First-principles data

Task: estimate the hybrid DFT (HSE06) result for orthorhombic perovskite lanthanum yttrium oxide.
Answer: magnetic moment per atom 0.00 μB/atom

Q: What does r²SCAN+rVV10 give for AsBiCaHgK$_2$ (Pmc2$_1$)?
A: The magnetic moment per atom is 0.00 μB/atom.

Task: estimate the DFT (r2SCAN) result for O$_5$SrY$_2$Zn (P2$_1$/c).
Answer: magnetic moment per atom 0.00 μB/atom

Task: estimate the r²SCAN+rVV10 result for BrIn$_2$LiS$_3$ (R$\bar{3}$m).
Answer: magnetic moment per atom 0.00 μB/atom

Task: estimate the WC result for Co$_3$Pt$_2$ (P$\bar{3}$m1) (under biaxial strain of -0.75% in the (0001) plane).
Answer: magnetic moment per atom 1.08 μB/atom

Q: What does DFT (LDA) give for manganese gallium selenide (I$\bar{4}$2m)?
A: The magnetic moment per atom is 0.00 μB/atom.

Q: What does HSEsol give for Be$_7$CdSb$_{16}$Sn$_8$ (I$\bar{4}$)?
A: The magnetic moment per atom is 0.00 μB/atom.

Task: estimate the PBEsol+SOC result for Fe2ErSi2 (I4/mmm, no. 139).
Answer: magnetic moment per atom 0.65 μB/atom